compound  space group  functional  remark  magnetic moment [μB/formula unit]
Ga$_{7}$Ta$_{8}$TcF$_{48}$  P1, triclinic  r2SCAN  the magnetic order is undecided  4.00
Dy$_{2}$Ru$_{3}$Ge$_{5}$  P4/mnc, tetragonal  r2SCAN  4f moments left out  0.00
Ba$_{3}$Si$_{3}$F$_{2}$  Cmcm, orthorhombic  r2SCAN  -  0.00
CrGeO$_{4}$  P$\bar{4}$2$_{1}$m, tetragonal  PBEsol+SOC  another spin order may be lower  2.00
TaFeGe  P6$_{3}$mc, hexagonal  HSE06  another spin order may be lower  1.89
Ba2Al2Se5  I-42m  r2SCAN  -  0.00
Mn$_{4}$Co$_{3}$  R$\bar{3}$, rhombohedral  r2SCAN  -  13.08
Sr$_{2}$CdAs$_{2}$  Cmc2$_{1}$, orthorhombic  HSE06  -  0.00